First-principles data

vdW-DF3-opt2 predicts that InSnSeBr [Pmn21, #31] has a unit cell volume of 232.8 Å³, a number of atoms in the cell of 8 and a volume per atom of 29.10 Å³.

PBEsol predicts that Sc3Ir2Sn [P4/mmm] has a unit cell volume of 109.8 Å³ and a number of atoms in the cell of 6.